1. orthorhombic LiFeP3O9 (space group P212121): HSE06 calculated least direct gap 4.20 eV
2. monoclinic Rb6I2BrCl3 (space group C2/m): HSE06 calculated least direct gap 4.93 eV, calculated band gap with spin-orbit coupling 4.67 eV, calculated least direct gap with spin-orbit coupling 4.67 eV
3. hexagonal Ce3MnGaS7 (space group P63): HSE06 calculated least direct gap 3.05 eV
4. monoclinic Li3(TeO3)(OH) (space group P21/m): HSE06 calculated least direct gap 5.19 eV, calculated band gap with spin-orbit coupling 5.00 eV, calculated least direct gap with spin-orbit coupling 5.17 eV
5. tetragonal Tl2MnBr4Cl2 (space group I4/mmm): HSE06 calculated least direct gap 1.08 eV, calculated band gap with spin-orbit coupling 1.06 eV
6. orthorhombic SbF3 (antimony(III) fluoride) (space group Ama2): r2SCAN0 calculated least direct gap 7.42 eV
7. monoclinic As2Te2O9 (space group Cc): HSE06 calculated least direct gap 4.59 eV, calculated band gap with spin-orbit coupling 4.37 eV, calculated least direct gap with spin-orbit coupling 4.50 eV
8. orthorhombic AgNpZrS4 (space group Imma): HSE06 calculated least direct gap 0.49 eV
9. monoclinic K2Tb2US6 (space group C2/m): r2SCAN+rVV10 (remark: 4f levels left out) calculated least direct gap 0.96 eV, calculated band gap with spin-orbit coupling 0.91 eV
10. half-Heusler HoNiSb, r²SCAN-relaxed geometry: mTASK (remark: 4f levels left out) calculated least direct gap 1.49 eV
11. monoclinic Bi3Ti3O11 (space group P2/c): r2SCAN calculated least direct gap 0.44 eV
12. beta-lead(II) phosphate (space group R-3m): HSE06 calculated least direct gap 4.78 eV, calculated band gap with spin-orbit coupling 4.14 eV, calculated least direct gap with spin-orbit coupling 4.33 eV
13. monoclinic GaNbO4 (gallium niobate) (space group C2/m): HSE06 calculated least direct gap 5.41 eV
14. tetragonal Mg2GeSe4 (space group I-42m): HSE06 calculated least direct gap 3.19 eV, calculated band gap with spin-orbit coupling 2.58 eV [measured: Mg2GeSe4 (orthorhombic, Pnma): band gap = 2.02 eV (single crystal)]
15. rhombohedral Cs4EuMg3F12 (space group R-3m): HSE06 calculated least direct gap 3.10 eV
16. monoclinic PbO2 (lead(IV) oxide) (space group P21/m): HSE06 calculated least direct gap 2.36 eV, calculated band gap with spin-orbit coupling 2.34 eV [measured: PbO2 (β, P42/mnm): optical gap = 1.7 eV]
17. monoclinic MnSn(PO4)2 (space group P21/m): HSE06 calculated least direct gap 3.03 eV, calculated band gap with spin-orbit coupling 3.03 eV
18. orthorhombic (NO2)IrF6 (space group Cmmm): HSE06 calculated least direct gap 2.08 eV
19. rhombohedral K3Ca3IO8 (space group R-3m): HSE06 calculated least direct gap 2.29 eV, calculated band gap with spin-orbit coupling 2.28 eV, calculated least direct gap with spin-orbit coupling 2.28 eV
20. tetragonal BaLaF5 (space group P4/mmm): r2SCAN calculated least direct gap 6.29 eV
21. orthorhombic YIn4GaN6 (space group Pmc21): r2SCAN calculated least direct gap 0.96 eV
22. orthorhombic Rb2BeF4 (rubidium tetrafluoroberyllate) (space group Pnma): HSE06 calculated least direct gap 9.18 eV, calculated band gap with spin-orbit coupling 9.18 eV
23. triclinic C14H20BClFeOSn (space group P-1): HSE06 calculated least direct gap 4.51 eV, calculated band gap with spin-orbit coupling 4.46 eV, calculated least direct gap with spin-orbit coupling 4.47 eV
24. KYbSiS4 (space group P21): B3LYP calculated least direct gap 1.80 eV